Calculated properties

With r2SCAN, we obtain for SrNi3Pd2Sb3 (space group Cmcm) a calculated band gap of 0.0 eV.